Calculations on AgAu$_{2}$TeSe$_{3}$Br (space group Cm, #8) with r2SCAN yield a unit-cell volume (16 atoms) of 448.2 Å³. With r2SCAN, we obtain for K2CaTiO4 (space group Pmn21) a volume of the conventional unit cell of 295.7 Å³ and a number of atoms in the cell of 16.